With OFR2, we obtain for rhombohedral Ag4 Ba1 Sb2 (space group No. 166) a unit cell volume (hexagonal axes, 21 atoms) of 502.8 Å³ and a volume per atom of 23.94 Å³. Calculations on cubic Al1 Co1 Fe1 Rh1 (space group No. 216) with PBE yield a unit cell volume (Z = 4) of 203.4 Å³.